First-principles data

1. Mg2AgAlTe4 (No. 121): DFT (r2SCAN) effective mass of electrons 0.17 m0
2. Rb4Sb2S5 (Cm): r2SCAN+rVV10 E_above_hull 31 meV per atom, cohesive energy of the solid 3.24 eV atom⁻¹, crystal density 3.33 g cm⁻³, energy of formation including the spin-orbit interaction -1.025 eV atom⁻¹
3. ScFeIn5 (No. 123): DFT (r2SCAN) E_form -0.19 eV atom⁻¹
4. Y3ScP4 (Cmmm): DFT (r2SCAN) single-crystal elastic constant C11 174 GPa, single-crystal elastic constant C12 33.1 GPa, single-crystal elastic constant C13 68.7 GPa, single-crystal elastic constant C22 210 GPa, single-crystal elastic constant C23 33.3 GPa, single-crystal elastic constant C33 174 GPa